{"compound": "AgBiO3", "space_group": "No. 12", "method": "SevenNet-0 (machine-learned potential)", "unit cell volume [Å³]": 329.6, "number of atoms in the cell": 20, "volume per atom [Å³]": 16.48}
{"compound": "Ge5HfN8", "space_group": "No. 6", "method": "PBE", "unit cell volume [Å³]": 190.2, "number of formula units Z": 1, "volume per atom [Å³]": 13.59}